- amorphous Y2O3, N on O's site, mean over sites: DFT-r2SCAN (remark: the same calculation in HSE06 failed its lab check; a learned potential made the glass) transition level above valence band (+1/0) 1.36 eV, transition level above valence band (0/-1) 1.40 eV, transition level above valence band (+1/-1) 1.38 eV
- 4H-SiC [P63mc], F on C's site next to Ge on Si's site: DFT-HSE06 transition level above valence band (+3/+1) 0.92 eV, transition level below conduction band (+3/+1) 2.22 eV, transition level above valence band (+1/0) 2.87 eV, transition level below conduction band (+1/0) 0.27 eV, transition level above valence band (0/-1) 2.99 eV, transition level below conduction band (0/-1) 0.15 eV
- SrTiO3 [R-3c], fluorine replacing oxygen (F_O): r2SCAN with HSE06 band edges (remark: By its imaginary polar vibration the perfect crystal would distort at 0 K, and these numbers are for the undistorted form) transition level above valence band (+1/0) 3.40 eV, transition level below conduction band (+1/0) 0.00 eV
- Ca2Al2Sn2O9 [Pbcn], calcium monovacancy (V_Ca): DFT-HSE06 transition level above valence band (-1/-2) 1.45 eV, transition level below conduction band (-1/-2) 3.39 eV
- Sr2GaSiP [P21/m], P vacancy: DFT-HSE06 (remark: further charges may be stable) transition level above valence band (+1/0) 0.43 eV, transition level below conduction band (+1/0) 0.01 eV
- ordered BaSe0.8S0.2 [Immm], bromine replacing selenium (Br_Se), 4j, frac. coords. 0.5 0 0.3: r2SCAN+rVV10 with HSE06 band edges transition level above valence band (+1/0) 2.80 eV, transition level below conduction band (+1/0) 0.04 eV
- Sr4SbAsO [I4mm], C on As's site: DD-RSH-CAM transition level above valence band (+2/+1) 0.37 eV, transition level below conduction band (+2/+1) 1.58 eV, transition level above valence band (+1/0) 0.86 eV, transition level below conduction band (+1/0) 1.09 eV, transition level above valence band (0/-1) 1.26 eV, transition level below conduction band (0/-1) 0.69 eV
- CdSiAsP [I2_12_12_1], carbon replacing phosphorus (C_P): r2SCAN with HSE06 band edges transition level above valence band (0/-1) 0.03 eV, transition level below conduction band (0/-1) 1.82 eV